{"compound": "K2 Na1 O4", "space_group": "No. 72", "method": "r2SCAN meta-GGA", "E_f [eV atom⁻¹]": -1.09}
{"compound": "Hf2Mn3Ni", "space_group": "R-3m", "method": "r2SCAN meta-GGA", "E_f [eV atom⁻¹]": -0.26}
{"compound": "MnWC2", "space_group": "P63/mmc", "method": "DFT-LDA", "E_f [eV atom⁻¹]": 0.00}
{"compound": "Cr1 Ta2 Ti1", "space_group": "No. 123", "method": "rSCAN", "remark": "doubtful: it includes the strain energy of another functional's geometry", "E_f [eV atom⁻¹]": 0.10}
{"compound": "B2 Fe7 Sc3", "space_group": "No. 194", "method": "r2SCAN meta-GGA", "E_f [eV atom⁻¹]": -0.26}
{"compound": "Mg3 Ni8 U1", "space_group": "No. 160", "method": "r2SCAN meta-GGA", "E_f [eV atom⁻¹]": -0.21}
{"compound": "Pa2FePt3Si4", "space_group": "P-4m2", "method": "r2SCAN meta-GGA", "E_f [eV atom⁻¹]": -0.92}
{"compound": "Ag2 Cl6 Ir1", "space_group": "No. 148", "method": "r²SCAN+rVV10", "E_f [eV atom⁻¹]": -0.70}
{"compound": "U2V2C3", "space_group": "C2/m", "method": "r2SCAN meta-GGA", "E_f [eV atom⁻¹]": -0.44}
{"compound": "Ag1 La3 Rh1", "space_group": "No. 2", "method": "r2SCAN meta-GGA", "E_f [eV atom⁻¹]": -0.44}
{"compound": "AgZnGaSe3", "space_group": "Cm", "method": "DFT-LDA", "E_f [eV atom⁻¹]": -0.48}
{"compound": "Mg3Pd", "space_group": "P63cm", "method": "r2SCAN meta-GGA", "E_f [eV atom⁻¹]": -0.42}
{"compound": "CdBr2", "space_group": "Fm-3m", "method": "DFT (PBEsol)", "E_f [eV atom⁻¹]": -0.72, "experiment": "CdBr2 (C19, R-3m): formation enthalpy = -314.3 kJ/mol, or -1.086 eV/atom (298 K)"}
{"compound": "ordered W0.5Mo0.5S2", "space_group": "No. 187", "method": "r2SCAN meta-GGA", "E_f [eV atom⁻¹]": -0.94}
{"compound": "As2 Sn1 V1", "space_group": "No. 2", "method": "r²SCAN+rVV10", "E_f [eV atom⁻¹]": -0.32}
{"compound": "Cr1 H6 Mg2", "space_group": "No. 225", "method": "r2SCAN meta-GGA", "E_f [eV atom⁻¹]": -0.14}
{"compound": "Sc2Ni5AlB2", "space_group": "P4/mbm", "method": "r2SCAN meta-GGA", "E_f [eV atom⁻¹]": -0.56}
{"compound": "Ca1 Fe3 O13 P3", "space_group": "No. 11", "method": "r²SCAN+U", "E_f [eV atom⁻¹]": -2.40}
{"compound": "Br6 Ca1 Cs1 Nd1", "space_group": "No. 163", "method": "r²SCAN+rVV10", "E_f [eV atom⁻¹]": -2.17}
{"compound": "AlSb", "space_group": "F-43m", "method": "r2SCAN meta-GGA", "E_f [eV atom⁻¹]": -0.27, "experiment": "formation enthalpy = -50.2 kJ/mol (zincblende, 300 K)"}
{"compound": "Sc2HfZr6", "space_group": "C2/m", "method": "r2SCAN meta-GGA", "E_f [eV atom⁻¹]": 0.04}
{"compound": "Ag5 Cu1", "space_group": "No. 129", "method": "r2SCAN meta-GGA", "E_f [eV atom⁻¹]": 0.03}
{"compound": "KBiIn2I5Cl", "space_group": "P1", "method": "DFT (PBEsol)", "E_f [eV atom⁻¹]": -0.85}
{"compound": "chalcopyrite AgGaSe2", "space_group": "I-42d", "method": "r2SCAN meta-GGA", "E_f [eV atom⁻¹]": -0.54, "experiment": "formation enthalpy = -239.4 kJ/mol (298 K, EMF)"}
{"compound": "Ca1 In2 Ni1", "space_group": "No. 63", "method": "r2SCAN meta-GGA", "E_f [eV atom⁻¹]": -0.44}
{"compound": "Ag2 Ge1 Hg1 S2 Se2", "space_group": "No. 42", "method": "DFT (PBEsol)", "E_f [eV atom⁻¹]": -0.20}
{"compound": "Ba1 Hg1 S4 Si1", "space_group": "No. 40", "method": "r²SCAN+rVV10", "E_f [eV atom⁻¹]": -1.20}
{"compound": "LiKMoSe4", "space_group": "I-4", "method": "DFT (PBEsol)", "E_f [eV atom⁻¹]": -0.59}
{"compound": "HfZrTi2As2", "space_group": "I4mm", "method": "r2SCAN meta-GGA", "E_f [eV atom⁻¹]": -1.04}
{"compound": "O5 Si1 Sn2 Zn1", "space_group": "No. 4", "method": "r²SCAN+rVV10", "E_f [eV atom⁻¹]": -1.88}
{"compound": "Cu4 Ge1 Mg1", "space_group": "No. 216", "method": "r2SCAN meta-GGA", "E_f [eV atom⁻¹]": -0.03}
{"compound": "C10H16N4O7Zn", "space_group": "No. 2", "method": "r²SCAN+rVV10", "E_f [eV atom⁻¹]": -0.59}